Within r2SCAN+rVV10, trigonal Hg6 Mo1 P13 Te1 (P-3) is found to have a unit cell volume (Z = 2) of 893.8 Å³.

Within Stillinger-Weber (force field), rhombohedral Cd3 S2 Se2 Zn1 (R3m) is found to have a volume of the conventional unit cell (hexagonal axes) of 593.4 Å³ and a number of atoms in the cell of 24.

Within PBEsol, monoclinic Ge3 S4 Se2 Sn3 (C2/m) is found to have a volume of the unit cell (Z = 2) of 531.0 Å³.

hexagonal S1 Sn1 Te1 (P6<sub>3</sub>mc) was studied in HSE06+D3(BJ), where its unit cell volume equals 151.8 Å³, its number of atoms in the cell equals 6 and its volume per atom equals 25.30 Å³.

rhombohedral Co3 Nb1 Si4 (R3) was studied in GFN1-xTB (tight binding), where its cell volume V (hexagonal axes, 24 atoms) equals 307.1 Å³.

Within r2SCAN+rVV10, ZnGa2Te3Se (P1) is found to have a volume of the conventional unit cell (7 atoms) of 199.4 Å³.

cubic In1 Sn1 Zn2 (Fm-3m) was studied in MS-PBEl, where its unit cell volume (16 atoms) equals 335.9 Å³ and its volume per atom equals 21.00 Å³.

orthorhombic Ag7 Au1 (Pmm2) was studied in EAM (force field), where its volume of the unit cell equals 136.8 Å³ and its number of atoms in the cell equals 8.

Mg2Ir2Al (Immm) was studied in PBEsol, where its unit cell volume (10 atoms) equals 167.0 Å³.

orthorhombic Al1 Cd1 F7 Sr1 (P2<sub>1</sub>2<sub>1</sub>2) was studied in r2SCAN, where its cell volume V (40 atoms) equals 500.4 Å³.

trigonal Cu2 Mn1 (P-3m1) was studied in LDA, where its unit-cell volume (Z = 1) equals 31.79 Å³ and its volume per atom equals 10.60 Å³.

Within HSE06, BaCaTe2 (P4/mmm) is found to have a unit cell volume of 154.3 Å³ and a number of formula units Z of 1.